PBE run on zinc-blende SiGe finished: volume of the unit cell (8 atoms) = 175.6 Å³, volume per atom = 21.95 Å³
r2SCAN run on Li2AlCoO4 (P2/m) finished: volume of the unit cell = 63.70 Å³, number of formula units Z = 1, volume per atom = 7.963 Å³
r2SCAN run on YFeAl3 (Pnma) finished: volume of the unit cell (20 atoms) = 358.2 Å³
PBEsol run on Al3CoNi2 (P4/mmm) finished: volume of the unit cell = 69.45 Å³, number of formula units Z = 1